First-principles data

Crystal	Space group	System	Method	Result	expt.
Be1 Mg1 Te2	I-42d	-	r2SCAN+rVV10	density 4.37 g/cm³; energy above competing phases 38 meV/atom; cohesive energy 3.38 eV/atom	-
Br1 Cs2 F6 Pb1	C2/m	-	r2SCAN+rVV10	density 4.82 g/cm³; cohesive energy 3.54 eV/atom	-
Rb2Ge5S11	P1	-	r2SCAN+rVV10	density 3.34 g/cm³; energy above competing phases 6 meV/atom; cohesive energy 3.75 eV/atom	-
Li1 Re2 Rh3	P-6m2	-	r2SCAN	density 13.64 g/cm³; energy above competing phases 92 meV/atom; cohesive energy 5.60 eV/atom; states at Fermi level 0.99 per eV per atom	-
CsTlI3	Cm	-	r2SCAN+rVV10	density 5.07 g/cm³; energy above competing phases 96 meV/atom; cohesive energy 2.43 eV/atom; states at Fermi level 0.09 per eV per atom	-
Cr2 Ga1 O6 V1	R3	-	r2SCAN+rVV10	density 5.49 g/cm³; energy above competing phases 22 meV/atom; cohesive energy 5.69 eV/atom	-
Tl2PdCl6	Fm-3m	-	r2SCAN+rVV10	density 5.35 g/cm³; energy above competing phases -42 meV/atom; cohesive energy 2.87 eV/atom	-
Cs3 F9 Mo2	R3m	-	r2SCAN+U	density 4.51 g/cm³; energy above competing phases 31 meV/atom	-
Ca1 Co2 O4	Pmmn	-	r2SCAN+U	density 4.93 g/cm³; energy above competing phases -37 meV/atom	-
Li7 Os1 Sm2	P4/mmm	-	r2SCAN	density 3.92 g/cm³; energy above competing phases 18 meV/atom; states at Fermi level 0.48 per eV per atom	-
Cu1 Mn1 O3	P-1	-	r2SCAN+rVV10	density 5.81 g/cm³; cohesive energy 4.79 eV/atom	-
TcO$_3$·H$_2$O	Cm	-	r2SCAN	density 3.65 g/cm³; energy above competing phases 73 meV/atom; cohesive energy 4.40 eV/atom	-
VPtAl	F-43m	-	PBEsol	density 9.15 g/cm³; states at Fermi level 0.03 per eV per atom	-
Cl3 Nb1 S3 Ta2	P3m1	-	vdW-DF-cx	density 6.40 g/cm³; energy above competing phases 29 meV/atom	-
Co1 Li1 Sn1	F-43m	-	PBE	density 5.86 g/cm³; energy above competing phases 311 meV/atom; cohesive energy 3.18 eV/atom; states at Fermi level 0.68 per eV per atom	-
Ca1 Ir2 U1	R-3m	-	PBE	density 12.36 g/cm³; energy above competing phases 103 meV/atom; cohesive energy 6.10 eV/atom; states at Fermi level 1.39 per eV per atom	-
paracostibite cobalt antimony sulfide	-	-	r2SCAN	density 7.01 g/cm³; energy above competing phases -7 meV/atom; cohesive energy 3.78 eV/atom	density = 6.9 g/cm³ (paracostibite, natural mineral, measured density)
Fe2Mo3N6	Cm	-	r2SCAN	density 7.06 g/cm³; energy above competing phases 174 meV/atom; cohesive energy 5.24 eV/atom	-
Ag3CuF6	Fm-3m	-	r2SCAN	density 5.99 g/cm³; cohesive energy 3.14 eV/atom	-
Ag1 F6 Rb2 Sc1	R-3	-	r2SCAN+rVV10	density 4.35 g/cm³; energy above competing phases 2 meV/atom; cohesive energy 4.66 eV/atom	-
Au1 Cs1 I4 O12	P1	-	r2SCAN	density 5.27 g/cm³; energy above competing phases 10 meV/atom; cohesive energy 2.85 eV/atom	-
Na1 O2 Ru1	C2/m	no spin	r2SCAN	density 6.14 g/cm³; cohesive energy 4.56 eV/atom; states at Fermi level 0.758 per eV per atom	-
Be1 Sc4 Si5	P4/m	-	r2SCAN	density 3.33 g/cm³; cohesive energy 4.93 eV/atom; states at Fermi level 0.34 per eV per atom	-
Li3RhAl4	R3m	-	r2SCAN	density 3.32 g/cm³; cohesive energy 3.52 eV/atom; states at Fermi level 0.249 per eV per atom	-